DFT results

GGA-PBEsol run on iron iridium palladium germanide Fe₄IrPdGe₂ (space group P4̄m2) (remark: another spin order may be lower) finished: magnetic moment = 9.25 μB/formula unit
r²SCAN+U run on ZnVO3 (space group P-1) finished: magnetic moment = 1.0 μB/formula unit
r²SCAN+D4 run on CuHgSCl (space group Pmma) finished: magnetic moment = 0.00 μB/formula unit
GGA-PBEsol run on Sr2AsVO6 (space group P4/mmm) (remark: another spin order may be lower) finished: magnetic moment = 0.91 μB/formula unit